## Cs2InCl5 (space group P4/mmm, no. 123)
LDA (VWN) results
calculated band gap: 2.83 eV

## BaCu2O4 (space group I4_1/a, no. 88), point defect V_Ba^{0}, 28-atom cell
hybrid DFT (HSE06) results
calculated widest gap near the Fermi level: 0.889 eV
calculated gap between filled and empty levels: 0.000 eV
net spin moment of the cell: 2 μB
largest spin moment on one atom: 0.253 μB

## CaPd2Ga3 (space group P6/mmm, no. 191)
DFT (r2SCAN) results
calculated band gap: 0.00 eV

## Sc3Zr2NbN6 (space group C2/m, no. 12)
DFT (r2SCAN) results
colour CIELAB (L*): 82
colour CIELAB (a*): 3
colour CIELAB (b*): 52
colour CIELAB (C*): 52

## AlSb(110) [F-43m] with a HfSiO4(100) [I4_1/amd] overlayer
r²SCAN+rVV10 results
work of separation: 1.23 J/m²
shortest distance across: 1.83 Å
interface dipole: -0.77 eV

## RbNaCe2S4 (space group Imma)
r²SCAN+rVV10 results
calculated band gap: 0.38 eV

## BaNiO2 (space group Cmcm, no. 63), (010) surface plane, Ba-terminated, with 2 O beneath, from the bulk band edges
r²SCAN+U results
surface electron affinity: 0.58 eV

## NbWB2 (space group Amm2)
DFT (r2SCAN) results
states at Fermi level with spin-orbit coupling: 0.36 per eV per atom
cohesive energy with spin-orbit coupling: 7.21 eV/atom

## Cs4PtAs2 (space group R-3m, no. 166)
hybrid DFT (HSE06) results
sizes of the largest moments within atomic spheres (Pt): 0.52 μB
sizes of the largest moments within atomic spheres (As): 0.20 μB

## TiCo3B2 (space group P6/mmm, no. 191)
DFT (r2SCAN) results
colour CIELAB (L*): 79
colour CIELAB (a*): 1
colour CIELAB (b*): 3
colour CIELAB (C*): 3

## CaY2Mg5 (space group I4/mmm, no. 139)
DFT (r2SCAN) results
density: 2.61 g/cm³

## IrF3 (space group R-3c, no. 167), point defect Cu_i, in the growth that favours it most
r²SCAN with HSE06 band edges results
formation energy with Fermi level in mid gap: 4.65 eV

## HfTiAg2 (space group P4mm, no. 99)
DFT (r2SCAN) results
remark: metallic, and in good metals electrons carry most of the heat
electronic thermal conductivity by Wiedemann Franz at 300 K: 39 W/(m K)
bulk over shear modulus: 2.31
longitudinal sound speed: 4.32 km/s
transverse sound speed: 2.26 km/s
mean sound speed: 2.53 km/s
Debye temperature: 287 K
minimum lattice thermal conductivity: 0.71 W/(m K)

## Mg5Rh6Sn (space group Cmmm, no. 65)
DFT (r2SCAN) results
plasma frequency: 5.45 eV
rms Fermi velocity: 6.85 ×10⁵ m/s
resistivity times mean free path: 11.7 ×10⁻¹⁶ Ω m²
lowest plasma frequency: 5.25 eV
highest plasma frequency: 5.74 eV
resistivity times mean free path along best axis: 10.7 ×10⁻¹⁶ Ω m²

## Sc5SnBi4 (space group I4/m, no. 87)
r²SCAN+rVV10 results
resistivity times mean free path along worst axis: 34.8 ×10⁻¹⁶ Ω m²

## Rb2PrCl5 (space group Pnma, no. 62)
r²SCAN and r²SCAN+rVV10 results
electronic permittivity: 2.85
ionic permittivity: 3.40
refractive index: 1.69
birefringence: 0.032
reflectance below the gap: 0.065
electronic polarisability: 21.3 Å³ per formula unit

## BaSb2 (space group P21/m)
r²SCAN+rVV10 results
highest mode slope: 2.3 cm-1/GPa
highest mode Gruneisen parameter: 0.50
least Gruneisen parameter of modes from 50 cm-1: 0.3
bulk modulus: 32 GPa

## rhombohedral Bi2Se3, point defect O_Se, site 6c at 0 0 0.21, in the growth that favours it most
r²SCAN+rVV10 with HSE06 band edges results
formation energy with Fermi level at valence band top (charge +4): 1.69 eV

## C9H14BrN (space group P2_1, no. 4)
r²SCAN+rVV10 results
mean Bader basin volume (C): 10.2 Å³
mean Bader basin volume (H): 6.1 Å³
mean Bader basin volume (N): 13.0 Å³
mean Bader basin volume (Br): 45.0 Å³

## Sr2Pd4Zn3In (space group P-4m2, no. 115)
DFT (r2SCAN) results
interband ε2 (0.5 eV): 92
interband ε2 (0.75 eV): 58
interband ε2 (1 eV): 39
interband ε2 (1.25 eV): 24
interband ε2 (1.5 eV): 17
interband ε2 (2 eV): 11

## Mg4CuAl (space group I422, no. 97)
hybrid DFT (HSE06) results
density of states within about 0.2 eV of the Fermi level: 0.355 states/eV per atom

## α′-Ga2S3 (space group Cc, no. 9), point defect V_Ga, site 4a at 0.16 0.4 0.49, in the growth that favours it most
r²SCAN with HSE06 band edges results
remark: further charges may be stable
formation energy with Fermi level at valence band top (charge -3): 5.84 eV

## Hf4Zr3Ti (space group Pmm2, no. 25)
DFT (r2SCAN) results
states at the Fermi level per eV per atom of its element (Hf 5d): 0.80
states at the Fermi level per eV per atom of its element (Zr 4d): 0.84
states at the Fermi level per eV per atom of its element (Ti 3d): 1.21

## LiPrO2 (space group P2_1/c, no. 14), point defect V_Pr, in the growth that favours it most
r²SCAN with HSE06 band edges results
remark: further charges may be stable
formation energy with Fermi level in mid gap: 0.56 eV

## Au5InSb (space group P4/mmm), on the lattice of Pd5InSb
BEEF-vdW results
calculated band gap: 0.00 eV

## BiTeCl/In2Se3-oct van der Waals heterostructure
r²SCAN+rVV10 results
binding energy: 10.2 meV/Å²
spacing: 3.35 Å
interface dipole: -0.0466 eV

## Ag2In2Se3S (space group C2, no. 5)
r²SCAN+rVV10 results
distance to the next valence band: 0.07 eV

## CdRuF6 (space group R-3, no. 148)
DFT (r2SCAN) results
formation energy: -2.18 eV/atom

## AgSeO3 (space group C2/m, no. 12)
r²SCAN+rVV10 results
volume: 15.5 Å³/atom

## Co(100) [Fm-3m] with a NdZn(100) [Pm-3m] overlayer, coincidence cell 4
r²SCAN+rVV10 results
work of separation: 3.48 J/m²
shortest distance across: 2.45 Å
contact potential: -0.411 eV

## ScAg2Zn (space group Fm-3m, no. 225)
HISS results
calculated band gap: 0.00 eV

## CsBiNb2O7 (space group Pmc2_1, no. 26)
DFT (r2SCAN) results
elastic constant (C44): 68.2 GPa
elastic constant (C55): 29.4 GPa
elastic constant (C66): 31.0 GPa